r2SCAN gives PSiW₂ (P4mm, no. 99) (remark: metallic, and in good metals electrons carry most of the heat) an electronic thermal conductivity from the Wiedemann–Franz law at 300 K of 60 W/m·K, a K/G of 1.41, a longitudinal wave velocity of 6.17 km/s, a speed of sound (transverse waves) of 3.72 km/s, a mean acoustic wave velocity of 4.12 km/s, a Debye temperature TD of 510 K and a κL,min of 1.3 W/m·K.
HSE06 gives a (110)-oriented surface of petedunnite (CaO₆Si₂Zn) (C2/c, no. 15) (top layer O, then Zn, from the bulk band edges) a valence band maximum below the vacuum level of 8.54 eV.
r²SCAN+rVV10 predicts that Cr₅O₁₄Sr₅ (R3̄m, no. 166) has a shear elastic modulus of 72 GPa and a Young's modulus (Y) of 183 GPa.
r2SCAN gives Cr5CoRh6 (Immm) a ⟨V_Bader⟩(Cr) of 10.2 Å3, a ⟨V_Bader⟩(Co) of 11.0 Å3 and a ⟨V_Bader⟩(Rh) of 16.3 Å3.
Experiment gives AgInTe2 (chalcopyrite, I-42d) a thermal conductivity of 1.55 W/(m K). r²SCAN+rVV10 gives AgInTe₂ (P4̄m2, no. 115) (temp. 300 K) a lattice component of thermal conductivity (κl) of 1.7 W/m·K, an isotopically pure lattice thermal conductivity of 1.7 W/m·K, a κ_lat (grain size 100 nm) of 1.2 W/m·K, a phonon thermal diffusivity of 1.4 mm²/s, a constant-volume heat capacity of 1.21 MJ/(m³ K) and a heat-capacity-weighted mean anharmonic linewidth relative to frequency (%) of 4.3.
r²SCAN+rVV10 predicts that GeMg₂S₄ (Imma, no. 74) has a shear elastic modulus of 29 GPa and a Young's modulus (Y) of 77 GPa.
r2SCAN predicts that Ag2GaAlS4 (I-4) has an ordinary index of refraction no (E ⊥ c) of 2.415 and an index of refraction for c-polarized light of 2.346.
r²SCAN+rVV10 predicts that C₂₀H₂₆O₁₆Zn₂ (P1̄, no. 2) has a compression modulus of 30 GPa.
PET-OMAD-S (machine-learned potential) predicts that GeNiPd (P4/nmm, no. 129) ((110) in-plane biaxial strain of -1.5%) has a lowest zone-centre optic mode frequency (negative when imaginary) of 85.25 cm-1.
r2SCAN gives GaNbRhRu (F4̄3m, no. 216) a g(EF) of 0.63 per eV per atom.
r2SCAN gives CoPtRh (I4mm, no. 107) a CIE L* of 88, an a* value of 1, a CIELAB b* of 3 and a C* (CIELAB color) of 3.
r2SCAN predicts that HNaSeZn (R3̄m, no. 166) has a hull distance of 0.0 meV atom⁻¹, a cohesive energy Ec of 2.56 eV per atom and a crystal density of 3.83 g/cm³.